Calculated properties

LiCoP in Pnma by r²SCAN => cell volume (Z = 4) 141.4 Å³
Pt2 Se5 Te1 Ti1 in Cm, monoclinic by r²SCAN+rVV10 => cell volume (Z = 2) 423.2 Å³
MgCu2-type ThRu2 by LDA => cell volume 426.5 Å³, number of atoms in the cell 24
BN in F-43m by GGA-PBEsol => cell volume 46.88 Å³, number of formula units Z 4
Ge1 Mg1 N4 Sn2 in C2, monoclinic by PBE+D3 => cell volume 488.0 Å³, number of atoms in the cell 32, volume per atom 15.25 Å³
C6H8K2O8 in P2_1/c, monoclinic by r²SCAN+rVV10 => cell volume 449.3 Å³, number of formula units Z 2
Y2AgAu in Fm-3m by LDA => cell volume (16 atoms) 349.4 Å³
spinel ZnSc2Te4 by r²SCAN+rVV10 => cell volume 1656 Å³, number of formula units Z 8